DFT results

Within r2SCAN, Na3Ta2BiO9 in P-3m1 (remark: doubtful) is found to have an orientationally averaged effective hole mass (harmonic average) of 1.529 mₑ.
GaAlSb2 in Pmm2 was studied in LDA, where its orientationally averaged effective hole mass (harmonic average) equals 0.107 mₑ, its Hill shear modulus equals 31.96 GPa, its E_VRH equals 80.79 GPa, its ν_VRH equals 0.264 and its empirical Vickers hardness estimate equals 4.825 GPa. Experiment gives Al0.5Ga0.5Sb (alloy, F-43m) a Knoop hardness of 335 kgf/mm², or 3.29 GPa (polycrystal).